Calculations on V6Cr5Ni (space group Immm) with r²SCAN + spin-orbit coupling yield a total spin magnetisation (μ₀M_spin) of 0.08 T.
With r²SCAN, we obtain for Cu2Ag2Zn3 (space group C2/m) a bandwidth of hyperbolic dispersion of 0.00 eV and an avg. Im ε_inter for λ from 800 to 2500 nm of 20.
With r²SCAN, we obtain for the sodium–diamond(100) interface an energy per unit interface area of 4.44 J m⁻².
Calculations on HgSb2 (space group I4122) with HSE06 (remark: without LO-TO splitting) yield a highest phonon wavenumber at q = 0 (without LO–TO splitting) of 180 cm-1.